Y₃Ge₂Se (No. 71) by r²SCAN -> ħω_p 3.36 eV, √⟨v_F²⟩ 5.04 ×10⁵ m/s, ρ·λ 23.4 ×10⁻¹⁶ Ω m², plasma frequency along the direction where it is lowest 2.73 eV, largest intraband plasma frequency 3.77 eV, resistivity × MFP along the best axis 19.5 ×10⁻¹⁶ Ω m²
IrCoPb₂ (No. 123) by WC -> volume per atom 18.2 Å3/atom